rhombohedral Mg3TeSe2 (space group R3m) / HSEsol / calculated least direct gap: 2.55 eV / density: 3.53 g/cm³ / energy above competing phases: 37 meV/atom